{"formula": "Ca4Mg3Zn2", "sg": "C2/m", "xc": "r²SCAN", "remark": "metallic, and in good metals electrons carry most of the heat", "B/G": 2.47, "longitudinal sound velocity [km s⁻¹]": 4.05, "sound velocity v_T (shear mode) [km s⁻¹]": 2.08, "Debye sound velocity v_D [km s⁻¹]": 2.33, "Debye characteristic temperature [K]": 227, "amorphous limit of the lattice thermal conductivity [W m-1 K-1]": 0.49}
{"formula": "Sr3Ca3As4N2", "sg": "P-62m", "xc": "PBEsol", "enthalpy of formation [eV/atom]": -0.78}
{"formula": "AlHfTi", "sg": "P6_3/mmc", "xc": "r²SCAN", "remark": "metallic, and in good metals electrons carry most of the heat", "B/G": 1.54, "longitudinal sound velocity [km s⁻¹]": 5.36, "sound velocity v_T (shear mode) [km s⁻¹]": 3.16, "Debye sound velocity v_D [km s⁻¹]": 3.51, "Debye characteristic temperature [K]": 398, "amorphous limit of the lattice thermal conductivity [W m-1 K-1]": 0.94}
{"formula": "CoGePr", "sg": "P4/nmm", "xc": "r²SCAN", "magnitude of e²qQ/h at the Ge site [MHz]": 5.83, "Ge NQR frequency ν_NQR (highest line) [MHz]": 0.939}
{"formula": "fergusonite LaNbO4", "sg": "C2/c", "case": "Zr on La's site, in the growth that favours it most", "xc": "r2SCAN with HSE06 band edges", "remark": "further charges may be stable", "formation energy (charge +1, Fermi level at VBM) [eV]": -2.93, "formation energy (charge 0, Fermi level at VBM) [eV]": 1.38}
{"formula": "KAc(SeO3)2", "sg": "R-3", "xc": "HSE06", "calculated band gap [eV]": 5.70}
{"formula": "AlScSe5Sr2", "sg": "Cmc2_1", "xc": "r2SCAN+rVV10", "remark": "without LO-TO splitting", "highest phonon wavenumber at q = 0 (without LO–TO splitting) [1/cm]": 429}
{"formula": "Ag4Ba3Bi4", "sg": "Immm", "xc": "r2SCAN+rVV10", "electric field gradient V_zz at Ag [×10²¹ V/m²]": 2.09, "electric field gradient asymmetry η at the silver nucleus": 0.73}